Simulation summary

Task: estimate the r²SCAN result for Pb6InNa (space group P-6m2).
Answer: magnetic moment 0.00 μB/formula unit

Task: estimate the r²SCAN result for KGeH2 (space group P1).
Answer: magnetic moment 0.00 μB/formula unit

Task: estimate the r²SCAN+rVV10 result for CoHfSi (space group F-43m) (remark: another spin order may be lower).
Answer: magnetic moment 1.00 μB/formula unit

Task: estimate the r²SCAN result for RuTi3 (space group Fm-3m) (remark: other calculations of this phase find no net moment).
Answer: magnetic moment 2.88 μB/formula unit